First-principles data

hexagonal LuIrBe in P6₃/mmc by r²SCAN → cell volume 99.42 Å³, number of formula units Z 2
rhombohedral Hf₄Os₅Ga in R-3m by GGA-PBE → volume of the unit cell (hexagonal axes) 501.9 Å³, number of atoms in the cell 30
monoclinic K₂CuGa₃Se₆ in C2/c by r²SCAN+D4 → unit-cell volume 2487 Å³, number of atoms in the cell 96
orthorhombic OsB (osmium monoboride) in Immm by vdW-DF-C09 → unit-cell volume 84.34 Å³, number of formula units Z 4
rhombohedral PbZn₄SeTe₄ in R3m by LDA → volume of the conventional unit cell (hexagonal axes) 862.5 Å³, number of formula units Z 3
cubic PdZnAl in F-43m by GGA-PBEsol → unit cell volume (12 atoms) 201.7 Å³
cubic ruthenium ditelluride by r²SCAN → volume of the unit cell (12 atoms) 267.2 Å³, volume per atom 22.27 Å³
scheelite-type cesium pertechnetate by GGA-PBEsol → conventional cell volume 497.9 Å³, number of formula units Z 4
AlSiP in P3m1 by GGA-PBEsol → cell volume V 122.4 Å³, number of atoms in the cell 6, volume per atom 20.40 Å³
tetragonal ZrGeO₄ (zirconium germanate) in I-4m2 by PET-OMAD-S (machine-learned potential) → unit-cell volume (12 atoms) 148.9 Å³
hexagonal MgPtGe in P-62m by r²SCAN → volume of the conventional unit cell 150.9 Å³, number of atoms in the cell 9
orthorhombic TiMo in Cmmm by PET-MAD-S 1.6 (machine-learned potential) → unit cell volume 63.95 Å³, number of atoms in the cell 4, volume per atom 15.99 Å³